Calculated properties

Q: What does r2SCAN+rVV10 give for HoAuS2 in P3m1?
A: The unit-cell volume is 88.68 Å³ and the number of atoms in the cell is 4.